Computed values

At the PBEsol level, MnFeZn4 in P4/mmm shows a total magnetic moment per formula unit of 4.81 μB.
At the LDA level, La2Rh2Cd in P4/mbm, no. 127 shows a magnetic moment per formula unit of 0.00 μB.
At the HSE06 level, MgNiTi4O10 in Pmma, no. 51 shows a magnetic moment per formula unit of 0.00 μB.
According to r2SCAN, Ca3Ir2PtSn3 in P-62m, no. 189 has a net magnetic moment of 0.00 μB per formula unit.
According to r2SCAN, SrAg2GeS4 in I-42m, no. 121 has a total magnetic moment per formula unit of 0.00 μB.
According to r2SCAN, KGeSiH in Pmn2_1, no. 31 has a magnetic moment of 0.00 μB per formula unit.
At the PBEsol level, SrFeBi2O6 in R3 shows a net magnetic moment of 4.0 μB per formula unit.
At the LDA level, MnRh3O8 in R-3m (remark: another spin order may be lower) shows a net moment of 2.03 μB/formula unit.
According to PBEsol, Ta2Cu in I4/mcm, no. 140 has a magnetic moment per formula unit of 0.00 μB.
At the PBE+U level, Tl2VI6O18 in P-1, no. 2 (remark: another spin order may be lower) shows a total spin moment of 1.00 μB per formula unit.
According to PBE, ScPt3 in Pm-3n, no. 223 has a total spin moment per formula unit of 0.00 μB.
At the AM05 level, Ta2W3Mn in R-3m (remark: another spin order may be lower) shows a total magnetic moment of 1.67 μB per formula unit.
According to SCAN, LaCoZn3 in Pm-3m (remark: another spin order may be lower) has a total magnetization per formula unit of 1.17 Bohr magnetons.
At the r2SCAN+rVV10 level, RhTeBr in C2/m, no. 12 shows a total magnetic moment of 0.00 μB per formula unit.
According to r2SCAN, Re2NiOs in Ama2, no. 40 has a net moment of 0.00 μB/formula unit.
At the r2SCAN+D3(BJ) level, TiReSSe3 in P3m1, no. 156 (remark: another spin order may be lower) shows a total spin moment of 0.84 μB per formula unit.
According to r2SCAN, AgCrS2 in R3m, no. 160 has a magnetic moment per formula unit of 0.00 μB.
At the r2SCAN+rVV10 level, RbK4Cl5 in Cmmm, no. 65 shows a net magnetic moment of 0.00 μB/formula unit.
At the r2SCAN+rVV10 level, Sm2PbTe in I4_1/amd, no. 141 (remark: 4f moments left out) shows a magnetic moment of 0.00 μB/formula unit.
According to r2SCAN, PdP3 in Im-3, no. 204 has a total magnetization per formula unit of 0.00 Bohr magnetons.
At the PBEsol+SOC level, Ba3Fe2PbO9 in P-3m1 (remark: not the ground state) shows a net magnetic moment of 7.33 μB per formula unit.
At the LAK level, garnet-type Co3Al2Si3O12 (remark: in its own antiferromagnetic order) shows a net moment per formula unit of 0.00 μB.
At the r2SCAN+rVV10 level, scheelite-type YAsO4 shows a total magnetization per formula unit of 0.00 Bohr magnetons.
At the r2SCAN+U level, MgVO2 in Fd-3m shows a net magnetic moment of 0.00 μB per formula unit.